Formula	Space group	Theory	Result
YTaIBr7	P1	SevenNet-l3i5+D3(BJ) (machine-learned potential)	conventional cell volume (Z = 1) 334.0 Å³; volume per atom 33.40 Å³
sodium barium boride (NaBaB12)	Fm-3m	r²SCAN	unit cell volume (56 atoms) 597.0 Å³
gold aluminum indium selenide (AuAl3In2Se8)	P-4	r²SCAN	unit cell volume 368.3 Å³; number of formula units Z 1
rubidium potassium mercury antimonide (Rb3K2HgSb2)	R-3m	r2SCAN+SOC	conventional cell volume (hexagonal axes, 24 atoms) 1004 Å³